Simulation summary

| formula | symmetry | theory | result |
|---|---|---|---|
| AlInPt₂Mg₄ | P6̄m2, hexagonal | SevenNet-0 (machine-learned potential) | volume of the unit cell (8 atoms) 151.5 Å³ |
| V₂O₃ (vanadium trioxide) | C2/m, monoclinic | GGA-PBEsol | cell volume V 184.0 Å³; number of atoms in the cell 20 |
| AgPtMg₄Ge₂ | P6̄m2, hexagonal | r²SCAN+SOC | cell volume V 148.0 Å³; number of atoms in the cell 8 |
| PbCd₃S₂Te₂ | Pm, monoclinic | r²SCAN | volume of the conventional unit cell (8 atoms) 249.1 Å³; volume per atom 31.14 Å³ |
| AlZn₄Sc₅ | P4/mmm, tetragonal | OFR2 | unit cell volume (10 atoms) 182.9 Å³ |
| KHI₂ | R3̄m, rhombohedral | r²SCANh | volume of the conventional unit cell (hexagonal axes, 12 atoms) 551.4 Å³; volume per atom 45.95 Å³ |
| InAlSc₄Y₂N₈ | Fmmm, orthorhombic | MACE-MPA-0 (machine-learned potential) | unit cell volume 777.8 Å³; number of formula units Z 4 |
| AgHg2GaSeS3 | Cm | r²SCAN | unit-cell volume 392.4 Å³; number of atoms in the cell 16; volume per atom 24.52 Å³ |
| Ti₃Te₃S | P2₁/m, monoclinic | r²SCAN | volume of the conventional unit cell 315.3 Å³; number of formula units Z 2 |
| KAlF₄ (potassium aluminum tetrafluoride) | I4̄m2, tetragonal | GGA-PBEsol | unit cell volume 185.0 Å³; number of formula units Z 2 |
| Sr₂Cs₂AsP | P4mm, tetragonal | r²SCAN+rVV10 | volume of the conventional unit cell 235.8 Å³; number of atoms in the cell 6 |
| RuP4 | P-1 | r²SCAN | cell volume V 314.0 Å³; number of formula units Z 4 |
| cubic Laves phase yttrium dialuminide | - | revPBE | conventional cell volume 497.3 Å³; number of atoms in the cell 24 |
| CaB₄ (calcium tetraboride) | Pnma, orthorhombic | r²SCANh | unit-cell volume 196.4 Å³; number of formula units Z 4 |
| SnGe4C | I-4m2 | GGA-PBEsol | cell volume 245.5 Å³; number of atoms in the cell 12 |
| MoKCl₄ | R3, rhombohedral | r²SCAN | unit cell volume (hexagonal axes, 54 atoms) 1549 Å³ |
| VNbIr₂O₈ | Pmmm, orthorhombic | GGA-PBEsol | unit cell volume (Z = 1) 127.9 Å³; volume per atom 10.66 Å³ |
| HgCd4Se5 | R3m | HSE06+D3 | cell volume (hexagonal axes, 30 atoms) 834.6 Å³ |
| NiPtGe₂ | Pmc2₁, orthorhombic | GGA-PBE | cell volume 122.4 Å³; number of atoms in the cell 8 |
| VPd6Ag3 | P21/m | r²SCAN | volume of the conventional unit cell 309.4 Å³; number of atoms in the cell 20; volume per atom 15.47 Å³ |
| MgBaAsCl | P4/nmm, tetragonal | r²SCAN | unit cell volume 221.5 Å³; number of formula units Z 2 |
| Na₃GeTe₃ | P2₁/c, monoclinic | r²SCAN | cell volume V 895.7 Å³; number of formula units Z 4 |
| FeCo2CSn | P4/mmm | GGA-PBE | cell volume (5 atoms) 57.13 Å³ |
| VTiSeTe₃ | P3m1, trigonal | LDA | unit cell volume 137.3 Å³; number of formula units Z 1; volume per atom 22.88 Å³ |
| Zn₄Au₂Mg₃ | C2/m, monoclinic | GGA-PBEsol | unit cell volume (Z = 2) 313.1 Å³ |
| KIn2Sb2 | P63/mmc | r²SCAN+rVV10 | unit cell volume 352.7 Å³; number of formula units Z 2 |
| AlGa₅P₅As | P3m1, trigonal | r²SCAN+rVV10 | cell volume (Z = 1) 246.3 Å³ |
| MnB2 | R-3m | GGA-PBEsol | unit-cell volume (hexagonal axes, 18 atoms) 134.2 Å³ |
| Au₂Pd₂W | Cm, monoclinic | EAM (force field) | unit-cell volume 164.5 Å³; number of formula units Z 2 |
| SnGaAu₄ | R3, rhombohedral | GGA-PBEsol | volume of the conventional unit cell (hexagonal axes, 18 atoms) 333.4 Å³ |
| SiGeC₂ | Cm, monoclinic | PET-MAD-S 1.6+D3(BJ) (machine-learned potential) | unit-cell volume 352.6 Å³; number of formula units Z 8 |
| HfZrN₂ | Pmmn, orthorhombic | GGA-PBE | unit cell volume 95.29 Å³; number of atoms in the cell 8; volume per atom 11.91 Å³ |